Computed values

Within DFT-r2SCAN, GaCrRhO6 in P42nm is found to have a volume scaling exponent of the magnetic moment of 1.42 and a bulk modulus of 230 GPa. Within DFT-r2SCAN, MnNiSi2 in P21 is found to have an average net Bader charge per Mn atom of 0.11 e, an average net Bader charge per Ni atom of -0.42 e and an average net Bader charge per Si atom of 0.15 e. Within DFT-r2SCAN, BaMg6Al3 in P21/c is found to have a PDOS(EF) of barium 5d orbitals per eV per atom of Ba of 0.80 and a PDOS(EF) of aluminum 3p orbitals per eV per atom of Al of 0.49. Within DFT-r2SCAN, InNaO2 in R-3m is found to have an energy separation ΔE to the next valence band of 0.00 eV. Within r2SCAN+rVV10, Si20.1B17.1O56.5N6.3 glass (remark: a learned potential made the glass) is found to have a constant-volume specific heat (harmonic approximation, 100 K) of 0.287 J g⁻¹ K⁻¹, a constant-volume specific heat (harmonic approximation, 150 K) of 0.439 J g⁻¹ K⁻¹, a constant-volume specific heat (harmonic approximation, 200 K) of 0.573 J g⁻¹ K⁻¹, a constant-volume specific heat (harmonic approximation, 250 K) of 0.689 J g⁻¹ K⁻¹, a constant-volume specific heat (harmonic approximation, 300 K) of 0.790 J g⁻¹ K⁻¹ and a constant-volume specific heat (harmonic approximation, 400 K) of 0.950 J g⁻¹ K⁻¹. Within r2SCAN+rVV10, ScLiI4 in C2/m is found to have a distance to the convex hull of 11 meV atom⁻¹, a cohesive energy of the solid of 3.34 eV atom⁻¹, a mass density of 4.55 g cm⁻³ and a DFT+SOC formation energy of -1.385 eV atom⁻¹. Within DFT-r2SCAN, Mn2V in I4/mmm is found to have a calculated band gap Eg of 0.00 eV. ε-GaSe(0001) covered by GaP(111)B was studied in r2SCAN+rVV10 with HSE06 band edges, where its valence-band offset (GaP minus GaSe) equals 1.21 eV and its conduction-band offset (GaP minus GaSe) equals 1.64 eV. The (041) surface of CuZr2Ge4 in Cmcm was studied in DFT-r2SCAN, where its electron work function equals 4.79 eV. La2NCl3 in Ibam was studied in DFT-r2SCAN, where its N quadrupolar coupling magnitude equals 0.335 MHz and its highest nuclear quadrupole resonance frequency of nitrogen equals 0.257 MHz. RhFe3Mo6N2 in P2_1 was studied in DFT-r2SCAN, where its PDOS(EF) of molybdenum 4d orbitals per eV per atom of Mo equals 0.70, its PDOS(EF) of iron 3d orbitals per eV per atom of Fe equals 0.78, its PDOS(EF) of rhodium 4d orbitals per eV per atom of Rh equals 0.54 and its PDOS(EF) of nitrogen 2p orbitals per eV per atom of N equals 0.10. FeV in Imma was studied in SevenNet-0 (machine-learned potential), where its heat of formation equals -0.21 eV atom⁻¹. Within PET-OMat-S (machine-learned potential), ordered MnIn0.5Ga0.5 in P4/mmm (on the lattice of Ti2InGa) is found to have a lowest zone-center optical phonon frequency (negative if imaginary) of 70.96 cm⁻¹. Al3Ga2Y2 in C2/m was studied in DFT-r2SCAN, where its average net Bader charge per Y atom equals 1.49 e, its average net Bader charge per Ga atom equals -1.59 e and its average net Bader charge per Al atom equals 0.07 e. TiAuZn6 in P4/mmm was studied in DFT-r2SCAN, where its PDOS(EF) of titanium 3d orbitals per eV per atom of Ti equals 1.43, its PDOS(EF) of gold 5d orbitals per eV per atom of Au equals 0.061 and its PDOS(EF) of zinc 3d orbitals per eV per atom of Zn equals 0.009. Within r2SCAN+rVV10, PtBaCl6 in R-3m is found to have a me* of 0.71 m_0.